DFT results

W(110) [Im-3m]/VRh3(110) [Pm-3m]; r²SCAN+rVV10; ideal work of separation: 5.18 J/m²; minimum interfacial distance: 2.45 Å; Φ(W) − Φ(VRh3): 0.804 eV
Ta2O5(100) [C2/c]/Sr3V2O8(0001) [R-3m]; r²SCAN+rVV10; ideal work of separation: 1.03 J/m²; minimum interfacial distance: 2.07 Å; interface dipole (ID): 3.19 eV
I-42d AgInSe2(110) on F-43m InP(110); r²SCAN+rVV10; ideal work of separation: 1.26 J/m²; minimum interfacial distance: 2.39 Å; interface dipole (ID): 0.267 eV
P63/mmc AuSn(10-10) on P63/mmc Hf(0001); r²SCAN+rVV10; ideal work of separation: 3.05 J/m²; minimum interfacial distance: 2.82 Å; Φ(AuSn) − Φ(Hf): -0.25 eV
Cmcm CrB(111) on P63/mmc Ti2AlC(0001); r²SCAN+rVV10; ideal work of separation: 5.13 J/m²; minimum interfacial distance: 2.18 Å; Φ(CrB) − Φ(Ti2AlC): 0.325 eV
Cu(100) [Fm-3m]/Mo2B(001) [I4/mcm]; r²SCAN+rVV10; ideal work of separation: 4.70 J/m²; minimum interfacial distance: 2.20 Å; Φ(Cu) − Φ(Mo2B): -0.44 eV
P63/mmc MnTe(10-10) on Pmn21 Cu2MgSiSe4(010); r²SCAN+rVV10; ideal work of separation: 0.456 J/m²; minimum interfacial distance: 2.66 Å; interface dipole (ID): -0.485 eV
BaB2O4(11-20) [R3c]/InSe(0001) [R3m]; r²SCAN+rVV10; ideal work of separation: 0.28 J/m²; minimum interfacial distance: 2.99 Å; interface dipole (ID): -0.36 eV
Au(111) [Fm-3m]/Mg3Sb2(0001) [P-3m1]; r²SCAN+rVV10 (remark: this method failed a lab check: work of separation); ideal work of separation: 1.63 J/m²
La2BiO2(101) [I4/mmm]/SeO2(100) [P4_2/mbc]; r²SCAN+rVV10 (remark: this method failed a lab check: work of separation); ideal work of separation: 1.30 J/m²
Pm-3m NiAl(110) on Fm-3m K2Te(110); r²SCAN+rVV10 (remark: this method failed a lab check: work of separation); ideal work of separation: 0.63 J/m²
CoAl(110) [Pm-3m]/YScO3(001) [Pnma]; r²SCAN+rVV10 (remark: this method failed a lab check: work of separation); ideal work of separation: 1.83 J/m²
AgCoO2(0001) [P6_3/mmc]/FeP2(001) [Pnnm]; r²SCAN+rVV10; ideal work of separation: 2.27 J/m²; minimum interfacial distance: 2.42 Å; interface dipole (ID): -0.916 eV
SrZrO3(110) [Pm-3m]/AlGaAs2(100) [P-4m2] [zincblende (110)]; r²SCAN+rVV10; ideal work of separation: 1.97 J/m²; minimum interfacial distance: 1.76 Å; interface dipole (ID): -1.22 eV
F-43m CdS(111)A on F-43m GaAs(111)B, fit 3; r²SCAN+rVV10; work of separation W_sep: 1.75 J/m²; minimum distance across the interface: 2.34 Å
TmTl(110) [Pm-3m]/GeSb2Te4(0001) [R-3m]; r²SCAN+rVV10 (remark: this method failed a lab check: work of separation); ideal work of separation: 0.933 J/m²
Cr(110)/Mg-terminated aluminium diboride-type MgB2(0001); r²SCAN+rVV10 (remark: this method failed its lab check); ideal work of separation: 2.93 J/m²; effective work of adhesion min(W_sep, 2γ_metal): 2.93 J/m²; contact angle (CA): 94 degrees
BeTe(110) [F-43m]/InP(110) [F-43m]; r²SCAN+rVV10; ideal work of separation: 1.45 J/m²; minimum interfacial distance: 2.13 Å; interface dipole (ID): 0.0523 eV
FeAl3Si2(110) [Pbcn]/ScNi2(111) [Fd-3m]; r²SCAN+rVV10; ideal work of separation: 4.06 J/m²; minimum interfacial distance: 2.21 Å; Φ(FeAl3Si2) − Φ(ScNi2): -0.07 eV
TiO2(110) [P4_2/mnm]/In4Sn3O12(01-1) [P-1]; r²SCAN+rVV10; ideal work of separation: 1.28 J/m²; minimum interfacial distance: 1.88 Å; interface dipole (ID): 0.07 eV
Nb3Au(100) [Pm-3n]/HfSi2(010) [Cmcm]; r²SCAN+rVV10; ideal work of separation: 4.65 J/m²; minimum interfacial distance: 2.52 Å; Φ(Nb3Au) − Φ(HfSi2): -0.88 eV
ZrCoBi(100) [F-43m]/PdS(001) [P4_2/m]; r²SCAN+rVV10; ideal work of separation: 2.47 J/m²; minimum interfacial distance: 2.13 Å; interface dipole (ID): -1.51 eV
R-3m KNdS2(10-14) on Pm-3m SrTiO3(100); r²SCAN+rVV10; ideal work of separation: 0.816 J/m²; minimum interfacial distance: 2.43 Å; interface dipole (ID): -0.241 eV
GeO2(10-10) [P3_121]/ZnCr2O4(111) [Fd-3m]; r²SCAN+rVV10; ideal work of separation: 1.50 J/m²; minimum interfacial distance: 1.80 Å; interface dipole (ID): -0.86 eV
SrSi6N8(010) [Imm2]/MoTe2(0001) [P6_3/mmc]; r²SCAN+rVV10; ideal work of separation: 0.330 J/m²; minimum interfacial distance: 3.26 Å; interface dipole (ID): 0.351 eV
Ag(111) [Fm-3m]/Ca(111) [Fm-3m], coincidence cell 2; r²SCAN+rVV10; ideal work of separation: 1.85 J/m²; minimum interfacial distance: 2.79 Å; Φ(Ag) − Φ(Ca): 1.37 eV
TiN(100) [Fm-3m]/Sb2TeSe2(0001) [R3m]; r²SCAN+rVV10 (remark: this method failed a lab check: work of separation); ideal work of separation: 0.584 J/m²
Ta(110)/delafossite-type PtCoO2(11−20); r²SCAN+rVV10 (remark: this method failed its lab check); ideal work of separation: 4.50 J/m²; effective work of adhesion min(W_sep, 2γ_metal): 4.50 J/m²; contact angle (CA): 55 degrees
TaO2(100) [P4_2/mnm]/Dy2O3(110) [Ia-3]; r²SCAN+rVV10 (remark: this method failed a lab check: work of separation); ideal work of separation: 1.32 J/m²
I4/mmm Pt2Si(112) on P6/mmm HfB2(0001); r²SCAN+rVV10; ideal work of separation: 4.68 J/m²; minimum interfacial distance: 2.65 Å; Φ(Pt2Si) − Φ(HfB2): 0.48 eV
HfO2(001) [P4_2/nmc]/ZnGeO3(0001) [R-3]; r²SCAN+rVV10; ideal work of separation: 0.838 J/m²; minimum interfacial distance: 1.96 Å; interface dipole (ID): 0.272 eV
PtSe2(0001) [P-3m1]/Ti2AlN(0001) [P6_3/mmc]; r²SCAN+rVV10; ideal work of separation: 2.92 J/m²; minimum interfacial distance: 2.37 Å; Φ(PtSe2) − Φ(Ti2AlN): 0.08 eV